r2SCAN predicts that ZrW2Mn9 (R-3m) has a hull distance of 158 meV/atom, a cohesion energy of 4.11 eV atom⁻¹, a density of states at the Fermi energy of 0.92 per eV per atom, a bare electronic specific heat coefficient γ of 25.9 mJ/(mol K²), a density of 9.48 g/cm3 and a formation energy with SOC of 0.117 eV atom⁻¹.
r2SCAN predicts that tetragonal CuPd<sub>6</sub>Ta (P4/mmm) has a hull distance of 0.0 meV/atom, a cohesion energy of 4.89 eV atom⁻¹, a density of states at the Fermi energy of 0.66 per eV per atom, a bare electronic specific heat coefficient γ of 12.40 mJ/(mol K²), a density of 12.45 g/cm3 and a formation energy with SOC of -0.336 eV atom⁻¹.
r2SCAN predicts that tetragonal BaLi<sub>2</sub>Rb<sub>2</sub>F<sub>7</sub> (I4/mmm) has a hull distance of 38 meV/atom, a cohesion energy of 4.13 eV atom⁻¹, a density of states at the Fermi energy of 1.03 per eV per atom, a bare electronic specific heat coefficient γ of 29.3 mJ/(mol K²) and a density of 4.29 g/cm3.
r2SCAN gives orthorhombic CuMg<sub>2</sub>Ba (Cmcm) a hull distance of 35 meV/atom, a cohesion energy of 2.41 eV atom⁻¹, a density of states at the Fermi energy of 0.59 per eV per atom, a bare electronic specific heat coefficient γ of 5.52 mJ/(mol K²) and a density of 3.76 g/cm3.